Simulation summary

Crystal; Space group; Functional; Birefringence Δn calculated with HSE06; n_HSE06
HfPbS3; Cmcm; HSE06, on the structure from r2SCAN+rVV10, of the electrons alone, at long wavelengths; 0.106; 2.970